## BaIrGa (P4/nmm)
r2SCAN+rVV10 results
permittivity at 633 nm (ε1): -0.27
permittivity at 633 nm (ε2): 15

## Pb2CuAuO4 (P4/mmm)
DFT-r2SCAN results
lowest optical phonon at the zone centre (negative if imaginary): -73.42 cm⁻¹

## C15H14N2OS (P-1)
r2SCAN+rVV10 results
energy above hull: 190 meV/atom
cohesive energy: 5.04 eV/atom
density: 1.39 g/cm³

## C5H11Cl2O3V (P-1)
r2SCAN+rVV10 results
energy above hull: 148 meV/atom
cohesive energy: 4.28 eV/atom
density: 1.86 g/cm³